Simulation summary

At the vdW-DF level, Cd2Zn5S7 (space group R3m) shows a volume of the unit cell (hexagonal axes, 42 atoms) of 979.7 Å³.